Computed values

rev-vdW-DF2 run on FeI2, sheet, two layers, parallel, I over a deeper I finished: cell length a = 3.960 angstrom, mean NN distance = 2.803 angstrom, out-of-plane distance between the outermost atoms = 9.961 angstrom, distance between the centres of the two layers = 6.716 angstrom
GGA-PBE run on ordered In0.5Al0.5N (space group P3m1) finished: volume = 13.3 A^3/atom
r2SCAN+rVV10 run on CrOCl (space group Pmmn) finished: energy per unit area required to peel a layer from the bulk = 15.1 meV Å⁻², E_exf (no vdW term) = 2.3 meV Å⁻²
r²SCAN run on Hf6Ni8Be15 (space group Fm-3m) finished: mass density = 8.54 g/cm^3, E_compound − E_competing phases = -11 meV/atom, cohesive energy of the solid = 4.99 eV/atom, density of states at the Fermi energy = 0.54 per eV per atom